Crystal	Symmetry	Functional	Compression modulus [GPa]
monoclinic InCuSnS₃	P2₁/m, monoclinic	DFT-r2SCAN	44